First-principles data

[HSE06] FeO8P2Te (space group P-1): calculated bandgap = 3.10 eV
[r²SCAN] La3AuO6 (space group P2/m): calculated bandgap = 2.19 eV
[HSE06] InNiTe3Zr (space group P21/m): calculated bandgap = 0.00 eV
[HSE06] FMnTe (space group P3m1) (remark: not the ground state): calculated bandgap = 0.00 eV
[HSE06] Cs2Pr2Se6Zr (space group C2/m) (remark: 4f levels left out): calculated bandgap = 2.27 eV
[HSE06+D3] S2Se2Te2W3 (space group P3m1), at a pressure of 0.5 GPa: calculated bandgap = 1.08 eV
[HSE06] CoCuN2Sr2 (space group Pmmm): calculated bandgap = 0.61 eV
[HSE06] Mo0.5Ge0.5O2 (space group P42/mnm), disordered solid solution: calculated bandgap = 0.88 eV
[MVS] Ba3BiNa3Sb2 (space group P-62m), shear strain of +2.4% between the [11-20] and [0001] directions: calculated bandgap = 1.46 eV
[HSE06] CaLa2Mg5 (space group I4/mmm), (100)-oriented surface, t_film = 5.0 Å: calculated bandgap = 0.00 eV
[HSE06] K4OBrCl (space group Cmcm): calculated bandgap = 2.20 eV
[HSE03] Co4Fe3Mn5Si2Sn2 (space group I-42m): calculated bandgap = 0.00 eV
[r²SCAN] Sr2Ag4ZnSn3 (space group P-4m2): calculated bandgap = 0.00 eV
[optPBE-vdW] Nb5W (space group C2/m): calculated bandgap = 0.00 eV
[PBEsol] CCdMnSc2 (space group P4/mmm) (remark: not the ground state; doubtful): calculated bandgap = 0.00 eV
[HSE06+D3] CsLiMn2P2 (space group P4/nmm): calculated bandgap = 1.50 eV
[HSE06] SrCa2O3 (space group P-3m1): calculated bandgap = 5.01 eV
[r²SCAN] Cd3O4Sr (space group Cmmm): calculated bandgap = 0.66 eV
[HSE06] AgCl6GdRb2 (space group Fm-3m): calculated bandgap = 4.99 eV
[r²SCAN] FeGa5Y (space group P4/mmm): calculated bandgap = 0.00 eV
[DD-RSH-CAM] Ag3SSe3Ta (space group R3m): calculated bandgap = 3.26 eV
[HSE06] Li3PuS6Ti2 (space group C2/m): calculated bandgap = 0.90 eV
[HSE06] CsBeVTe3 (space group P21/m): calculated bandgap = 0.20 eV
[r²SCAN] InNa5S4 (space group P21/m): calculated bandgap = 2.60 eV